{"compound": "Al6 Cu1 Ru5", "space_group": "P-3m1", "method": "r2SCAN meta-GGA", "unit cell volume (Z = 1) [Å³]": 158.0}
{"compound": "GST124", "space_group": "I-4m2", "method": "DFT (PBEsol)", "unit cell volume (Z = 2) [Å³]": 429.5}
{"compound": "Mo2Si3Ge", "space_group": "Amm2", "method": "r2SCAN meta-GGA", "unit cell volume (12 atoms) [Å³]": 165.5}
{"compound": "elpasolite Cs2NaScBr6", "space_group": "Fm-3m", "method": "r²SCAN+rVV10", "unit cell volume [Å³]": 1323, "number of atoms in the cell": 40}
{"compound": "Fe3Co2Ni", "space_group": "P3m1", "method": "DFT (PBEsol)", "remark": "not the ground state", "unit cell volume (Z = 1) [Å³]": 62.12}
{"compound": "Br3 F1 I4", "space_group": "Imm2", "method": "HSE06+D3(BJ)", "unit cell volume (Z = 2) [Å³]": 547.9}
{"compound": "Mg2 Pd3 Sn2", "space_group": "R3m", "method": "WC", "unit cell volume (hexagonal axes) [Å³]": 387.8, "number of formula units Z": 3}
{"compound": "δ-gallium selenide", "space_group": "P63mc", "method": "PBE+D3(BJ)", "unit cell volume [Å³]": 391.0, "number of formula units Z": 8}
{"compound": "Na3LiCoTeO6", "space_group": "C2", "method": "r²SCAN+U", "unit cell volume (24 atoms) [Å³]": 260.9, "volume per atom [Å³]": 10.87}
{"compound": "Au3 H1 Pd1", "space_group": "P4/mmm", "method": "DFT (PBEsol)", "unit cell volume (Z = 1) [Å³]": 68.05}
{"compound": "Ca1 H6 Mg1 Rh1", "space_group": "F-43m", "method": "r2SCAN meta-GGA", "unit cell volume [Å³]": 384.8, "number of atoms in the cell": 36, "volume per atom [Å³]": 10.69}
{"compound": "Pa1 Te1", "space_group": "R-3m", "method": "r2SCAN meta-GGA", "unit cell volume (hexagonal axes, Z = 3) [Å³]": 180.5, "volume per atom [Å³]": 30.09}
{"compound": "Mg2CdZn3O6", "space_group": "P31m", "method": "r²SCAN+D3(BJ)-ATM", "unit cell volume [Å³]": 148.1, "number of atoms in the cell": 12}
{"compound": "Ni1 Pd2 Sn8", "space_group": "P-1", "method": "r2SCAN meta-GGA", "unit cell volume (Z = 1) [Å³]": 261.2}
{"compound": "Ag7 Br7 Cl2 O2 Y2", "space_group": "I4/mmm", "method": "r2SCAN meta-GGA", "unit cell volume [Å³]": 903.2, "number of atoms in the cell": 40}
{"compound": "Ge2 Ta1 V1 Zr2", "space_group": "Immm", "method": "optB88-vdW", "unit cell volume [Å³]": 215.8, "number of atoms in the cell": 12, "volume per atom [Å³]": 17.98}
{"compound": "Au4 La2 O2 Ti1", "space_group": "P4/mmm", "method": "r2SCAN meta-GGA", "unit cell volume (Z = 1) [Å³]": 186.8}
{"compound": "In1 N5 Si3", "space_group": "Pna21", "method": "r2SCAN meta-GGA", "unit cell volume (36 atoms) [Å³]": 420.5}
{"compound": "Ag2 Hg1 Se2 Si1 Te2", "space_group": "Fmm2", "method": "DFT (PBEsol)", "unit cell volume (32 atoms) [Å³]": 892.6, "volume per atom [Å³]": 27.89}
{"compound": "Ba2 Bi1 O6 V1", "space_group": "R-3", "method": "r²SCAN+rVV10", "unit cell volume (hexagonal axes, Z = 3) [Å³]": 437.1, "volume per atom [Å³]": 14.57}
{"compound": "YbCr(BO3)2", "space_group": "R-3", "method": "r²SCAN+U", "unit cell volume (hexagonal axes, 30 atoms) [Å³]": 299.4, "volume per atom [Å³]": 9.980}
{"compound": "Br2 Ce1 La1 Sb1", "space_group": "P3m1", "method": "r²SCAN+rVV10", "unit cell volume [Å³]": 171.7, "number of formula units Z": 1, "volume per atom [Å³]": 34.34}
{"compound": "P2 Pb2 Se6 Sn1", "space_group": "P3", "method": "PET-OMAD-S (machine-learned potential)", "unit cell volume (Z = 1) [Å³]": 300.5}
{"compound": "K2 Rb2 S1 Se1", "space_group": "P4mm", "method": "DFT-LDA", "unit cell volume [Å³]": 195.0, "number of atoms in the cell": 6}
{"compound": "Pb2 S1 Te1", "space_group": "R-3m", "method": "DFT-LDA", "unit cell volume (hexagonal axes) [Å³]": 347.6, "number of formula units Z": 3, "volume per atom [Å³]": 28.97}
{"compound": "Ge1 Si1 Y2", "space_group": "P21/m", "method": "r2SCAN meta-GGA", "unit cell volume [Å³]": 177.8, "number of formula units Z": 2, "volume per atom [Å³]": 22.22}
{"compound": "rutile-type zirconia", "method": "HSE06 hybrid DFT", "unit cell volume (Z = 2) [Å³]": 76.50, "volume per atom [Å³]": 12.75}
{"compound": "Hf1 O8 Zr3", "space_group": "C2/c", "method": "DFT (PBE)", "unit cell volume [Å³]": 550.5, "number of formula units Z": 4}
{"compound": "GaAlP2", "space_group": "P-4m2", "method": "r²SCAN+D3(BJ)", "unit cell volume [Å³]": 81.30, "number of formula units Z": 1}
{"compound": "Fe3 Ir1", "space_group": "P4/mmm", "method": "r2SCAN meta-GGA", "unit cell volume (Z = 1) [Å³]": 50.68}
{"compound": "Lu2 Nb1 O8 Ta1", "space_group": "Immm", "method": "MACE-MPA-0 (machine-learned potential)", "unit cell volume [Å³]": 312.6, "number of formula units Z": 2}
{"compound": "Be3 Hg1 S3 Se1", "space_group": "R3m", "method": "DFT-LDA", "unit cell volume (hexagonal axes) [Å³]": 405.5, "number of formula units Z": 3}